Formula & Space group & Case & Method & Total magnetic moment per atom [μB/atom] \\
\hline
Al1 Fe6 Ge1 & No. 187 & magnetic ordering: ferromagnetic & PBEsol+SOC & 1.55 \\
Sr2Zn2TiN4 & Aea2 & - & r²SCAN & 0.00 \\
BaSnSb2S6 & P-31c & - & r²SCAN & 0.00 \\
Co2 Ni5 Ru5 & No. 12 & - & r²SCAN & 0.62 \\